Calculated properties

La2Ni3SnGe4 (space group P-4m2) | r2SCAN | Drude plasma energy ħΩ_p 3.70 eV | rms Fermi velocity ⟨v_F²⟩^(1/2) 5.19 ×10⁵ m/s | ρ0 × λ 19.9 ×10⁻¹⁶ Ω m² | minimum plasma frequency 1.99 eV | largest intraband plasma frequency 4.31 eV | ρλ product along the best axis 15.1 ×10⁻¹⁶ Ω m²
ordered ScGa0.5Al0.5 (space group Fm-3m, cubic) | PBEsol | average volume per atom 18.4 Å3/atom
BaCu2Al (space group R-3m, rhombohedral) | HSE06 | density of states within about 0.2 eV of the Fermi energy 0.456 states/eV per atom | average Fermi velocity 6.604 10⁵ m/s
AlTe (aluminum monotelluride) (space group P6_3/mmc, hexagonal) | r2SCAN+rVV10 | shortest Al–Al distance 2.56 Å | nearest-neighbour bond length d(Al–Te) 2.67 Å
Bi2Se3 on MoSe2 | r2SCAN+rVV10 with HSE06 band edges (remark: this method failed a lab check: barrier for holes) | valence band discontinuity ΔEv (positive if higher in MoSe2) 0.668 eV
Ca3Ga2O6 (space group I4/mmm, tetragonal), at 6 GPa | G0W0+BSE | binding energy of the lowest Q = 0 exciton 0.631 eV | lowest bright exciton energy 4.099 eV | refractive index at 589 nm including excitonic effects 1.935
ZnGeF6 (zinc hexafluorogermanate) (space group P-31c, trigonal) | SevenNet-0 (machine-learned potential) | wavenumber of the lowest-lying optical phonon at the Brillouin zone centre (negative if imaginary) 83.40 cm^-1
ZrPdZnAl (space group F-43m, cubic) | r2SCAN | C11 162 GPa | C12 128 GPa | C44 57.8 GPa